crystal, space group, case, theory, remark, result
"CdSiAs2(101) on a ZnSnP2(101) substrate, coincidence cell 2", -, -, r2SCAN+rVV10 with dielectric-dependent hybrid r2SCAN band edges, not checked against measurements, valence band offset E_v(CdSiAs2) − E_v(ZnSnP2) 0.15 eV; conduction band offset E_c(CdSiAs2) − E_c(ZnSnP2) -0.09 eV
C6Br8O4, "P-1, no. 2", at 3 GPa, DD-r2SCANH, -, calculated band-gap energy 4.07 eV
Y-Ru-Pt-Al compound Y2RuPtAl4, "Amm2, no. 38", -, DFT-r2SCAN, -, Re(ε) at 633 nm -1.8; dielectric loss factor ε″ at 633 nm wavelength 17
AlBO3, "C2/c, no. 15", (100) facet, DFT-r2SCAN, -, surface formation energy 1.07 J/m2